First-principles data

Within DFT-r2SCAN, perovskite CdCsF3 is found to have a unit cell volume (5 atoms) of 90.37 Å³ and a volume per atom of 18.07 Å³.
monoclinic Na2GeS3 in P21/c, monoclinic was studied in DFT-r2SCAN, where its unit cell volume (24 atoms) equals 560.2 Å³.
Within PET-OMat-S (machine-learned potential), monoclinic BiLaNa2Te2S2 in P2/m, monoclinic is found to have a unit cell volume of 243.3 Å³, a number of atoms in the cell of 8 and a volume per atom of 30.41 Å³.
Within DFT-PBEsol, Ca2Cu3AlSn4 in P-4m2 is found to have a unit cell volume (Z = 1) of 210.5 Å³.
Within DFT-r2SCAN, rhombohedral Zn7S3Te4 in R3m, rhombohedral is found to have a unit cell volume (hexagonal axes) of 1032 Å³ and a number of atoms in the cell of 42.
Within DFT-PBEsol, tetragonal TaGeSb in P4/nmm, tetragonal is found to have a unit cell volume (6 atoms) of 112.3 Å³ and a volume per atom of 18.71 Å³.
trigonal yttrium selenide (Y2Se3) in P-3m1, trigonal was studied in DFT-HSE06, where its unit cell volume (5 atoms) equals 134.1 Å³ and its volume per atom equals 26.81 Å³.
Within r2SCAN+U, triclinic rubidium silver uranium bromide (Rb12AgU5Br36) in P-1, triclinic is found to have a unit cell volume (Z = 1) of 2014 Å³ and a volume per atom of 37.29 Å³.
Within DFT-PBEsol, NiAg2Cu4 in I4mm is found to have a unit cell volume of 177.4 Å³ and a number of formula units Z of 2.
rhombohedral sodium indium sulfide (NaInS2) in R-3m, rhombohedral was studied in DFT-r2SCAN, where its unit cell volume (hexagonal axes) equals 250.8 Å³ and its number of atoms in the cell equals 12.
Within DFT-r2SCAN, monoclinic Pb3SeSI2 in Cm, monoclinic is found to have a unit cell volume (14 atoms) of 511.0 Å³.
Within r2SCAN+rVV10, Bi2IrVTe6 in Pm is found to have a unit cell volume of 306.1 Å³ and a number of formula units Z of 1.